Computed values

Calculations on Au2Se (space group P4/nmm) with r²SCAN+rVV10 yield an interband transition threshold of 0.68 eV, an αs (opaque sample) of 62 %, a visible light transmission (VLT) through a 10 nm film of 45 %, a width of the hyperbolic region of 0.00 eV and a mean imaginary part of the interband dielectric function from 800 to 2500 nm of 6.2.
With r²SCAN+rVV10, we obtain for Sr2ThHfP4 (space group P2/m) an interband transition threshold of 0.38 eV, an αs (opaque sample) of 63 %, a visible light transmission (VLT) through a 10 nm film of 37 %, a width of the hyperbolic region of 0.00 eV and a mean imaginary part of the interband dielectric function from 800 to 2500 nm of 6.4.